{"formula": "GeSe3S", "sg": "Pna21", "xc": "r2SCAN+rVV10", "magnetic moment [μB per atom]": 0.00}